| Compound | Symmetry | Functional | Remark | Result |
|---|---|---|---|---|
| Ir16Si15P | Cm, monoclinic | r²SCAN | - | volume of the conventional unit cell 908.2 Å³; number of atoms in the cell 64 |
| CsIrSe2 | R-3m, rhombohedral | r²SCAN | - | cell volume V (hexagonal axes, 12 atoms) 306.0 Å³ |
| L12 ZrPt3 | - | GGA-PBEsol | - | conventional cell volume (4 atoms) 63.86 Å³ |
| FrPtCl6 | R-3m, rhombohedral | r²SCAN | - | cell volume (hexagonal axes) 737.9 Å³; number of formula units Z 3 |
| Co3PtNi2 | P3m1, trigonal | r²SCAN | - | volume of the unit cell 70.23 Å³; number of atoms in the cell 6 |
| Eu2Cl3F | Pn-3m | GGA-PBEsol | - | unit-cell volume (Z = 2) 290.3 Å³ |
| NiAs2O6 | P-31m, trigonal | r2SCAN+rVV10 | - | conventional cell volume (9 atoms) 86.51 Å³; volume per atom 9.612 Å³ |
| SrTa2O6 | P-31m | r2SCANh | - | volume of the conventional unit cell 129.2 Å³; number of atoms in the cell 9 |
| Tl4TiO4 | C2 | r2SCAN+rVV10 | - | conventional cell volume (Z = 2) 337.1 Å³ |
| zincochromite (zinc chromite) | - | r2SCAN+U | - | volume of the unit cell (56 atoms) 577.9 Å³ |
| antifluorite dimagnesium plumbide | - | r2SCAN+D3(BJ) | - | volume of the unit cell (12 atoms) 315.6 Å³; volume per atom 26.30 Å³ |
| MnVInB2 | C2/m, monoclinic | GGA-PBE | doubtful | cell volume (20 atoms) 222.1 Å³ |
| AlMo8 | I4/mmm, tetragonal | HSE | - | unit-cell volume (18 atoms) 275.2 Å³ |
| Pb2TiHfO6 | P4mm, tetragonal | mBEEF | doubtful: it relaxed to a cell whose proportions differ from the given one's by over 8% | unit cell volume (10 atoms) 140.8 Å³ |
| InGaO3 | R-3 | PBE+D3(BJ) | - | unit cell volume (hexagonal axes, 30 atoms) 346.6 Å³; volume per atom 11.55 Å³ |
| In2GaSe3 | Cm, monoclinic | PBE+D3(BJ) | - | conventional cell volume 660.4 Å³; number of atoms in the cell 24 |
| Li2HfMoO4 | P-6m2, hexagonal | GGA-PBEsol | - | cell volume V (Z = 1) 76.94 Å³; volume per atom 9.618 Å³ |
| BaCa2Mg2In2 | R-3m, rhombohedral | r2SCAN+D4 | - | unit-cell volume (hexagonal axes, 21 atoms) 689.7 Å³ |
| HfV3O8 | C2/m, monoclinic | PET-OMat-S (machine-learned potential) | - | unit cell volume 261.6 Å³; number of formula units Z 2 |
| V12FePt3 | Pmmm, orthorhombic | r²SCAN | - | conventional cell volume 215.2 Å³; number of formula units Z 1 |
| NaLi(N3)2 | C2/m, monoclinic | r2SCAN+rVV10 | - | cell volume 192.2 Å³; number of atoms in the cell 16 |
| CaLa5Sn2 | I4/mmm, tetragonal | r²SCAN | - | unit cell volume 513.0 Å³; number of formula units Z 2 |
| NiPt3 | Pmmm, orthorhombic | GGA-PBEsol | - | cell volume 56.07 Å³; number of atoms in the cell 4 |
| Nb4IrCu3 | P4/mmm, tetragonal | revPBE | - | volume of the conventional unit cell 124.3 Å³; number of formula units Z 1 |
| MgNi4Cd | F-43m | GGA-PBEsol | - | unit cell volume 308.2 Å³; number of atoms in the cell 24 |
| ScAlO3 (scandium orthoaluminate) | R3m, rhombohedral | rev-vdW-DF2 | - | unit-cell volume (hexagonal axes, 15 atoms) 157.9 Å³ |
| marcasite-type ruthenium dinitride | - | r²SCAN | - | conventional cell volume 53.88 Å³; number of formula units Z 2 |
| cubic Laves phase lanthanum dialuminide | - | r²SCAN | - | conventional cell volume (Z = 8) 538.1 Å³ |
| Ta2PdSe6 | C2/m | r2SCAN+rVV10 | - | cell volume (18 atoms) 401.6 Å³ |
| CaF2 (calcium difluoride) | Fm-3m, cubic | PET-MAD-S 1.6 (machine-learned potential) | - | unit cell volume (Z = 4) 162.0 Å³; volume per atom 13.50 Å³ |
| CdI2-type cobaltous bromide | - | DFT-LDA | - | unit cell volume 63.90 Å³; number of atoms in the cell 3 |
| NiSbSn | R-3m, rhombohedral | PET-OMAD-S (machine-learned potential) | - | cell volume (hexagonal axes) 370.1 Å³; number of atoms in the cell 18; volume per atom 20.56 Å³ |